We ran r2SCAN meta-GGA on Sc2GaSn3 in I41/amd, #141 and found that its L* (CIELAB colour) is 81, its a* is -1, its CIELAB yellow-blue coordinate b* is 3 and its CIE 1976 a,b chroma is 3.
When Pt3Bi2S2 in I213 is calculated with r2SCAN meta-GGA, the L* (CIELAB colour) is 76, the a* is -1, the CIELAB yellow-blue coordinate b* is 4 and the CIE 1976 a,b chroma is 4.
When Y2AlSi2 in P4/mbm is calculated with r2SCAN meta-GGA, the L* (CIELAB colour) is 77, the a* is 0.00, the CIELAB yellow-blue coordinate b* is -3 and the CIE 1976 a,b chroma is 3.
We ran r2SCAN meta-GGA on Mn2CrSi in Fm-3m, #225 and found that its L* (CIELAB colour) is 74, its a* is 6, its CIELAB yellow-blue coordinate b* is 0.00 and its CIE 1976 a,b chroma is 6.
We ran r2SCAN meta-GGA on Li4Rh2TlIn in P-4m2, #115 and found that its L* (CIELAB colour) is 83, its a* is 0.00, its CIELAB yellow-blue coordinate b* is 9 and its CIE 1976 a,b chroma is 9.
We ran r2SCAN meta-GGA on BaCaPtSi3 in Fmmm, #69 and found that its L* (CIELAB colour) is 67, its a* is 3, its CIELAB yellow-blue coordinate b* is -1 and its CIE 1976 a,b chroma is 3.
When ScPd9In2 in P4/mmm, #123 is calculated with r2SCAN meta-GGA, the L* (CIELAB colour) is 83, the a* is -5, the CIELAB yellow-blue coordinate b* is 0.00 and the CIE 1976 a,b chroma is 5.
We ran r2SCAN meta-GGA on Ni9CuGa2 in P4/mmm, #123 and found that its L* (CIELAB colour) is 84, its a* is -1, its CIELAB yellow-blue coordinate b* is 2 and its CIE 1976 a,b chroma is 3.
We ran r2SCAN meta-GGA on Hf in Fmm2 and found that its L* (CIELAB colour) is 78, its a* is -2, its CIELAB yellow-blue coordinate b* is 1 and its CIE 1976 a,b chroma is 2.
When ScCu4In in F-43m is calculated with r2SCAN meta-GGA, the L* (CIELAB colour) is 87, the a* is 1, the CIELAB yellow-blue coordinate b* is 9 and the CIE 1976 a,b chroma is 9.
When BaCaRhIn2 in P4/mmm is calculated with r2SCAN meta-GGA, the L* (CIELAB colour) is 74, the a* is 0.00, the CIELAB yellow-blue coordinate b* is 2 and the CIE 1976 a,b chroma is 2.
We ran r2SCAN meta-GGA on LaPd2Ge2 in P4/nmm, #129 and found that its L* (CIELAB colour) is 76, its a* is -3, its CIELAB yellow-blue coordinate b* is 10 and its CIE 1976 a,b chroma is 11.